{"compound": "lead hexafluorozirconate (PbZrF₆)", "space_group": "#67", "method": "derived from the RPA on formation and cohesion (on r2SCAN's orbitals)", "ΔEf per F atom (RPA) [eV]": -4.50}